Computed values

* BiIn2GaI6 (R3): r²SCAN+rVV10 unit-cell volume (hexagonal axes) 1280 Å³, number of formula units Z 3, volume per atom 42.66 Å³
* Mg11Mn2O13 (Immm): hybrid DFT (HSE06) unit-cell volume (52 atoms) 496.1 Å³, volume per atom 9.540 Å³
* MgScTi2N (P4/mmm): PET-MAD-S 1.6 (machine-learned potential) unit-cell volume 78.84 Å³, number of atoms in the cell 5
* Hf2Pd2SiGe3 (Amm2): r²SCAN+rVV10 unit-cell volume 271.2 Å³, number of formula units Z 2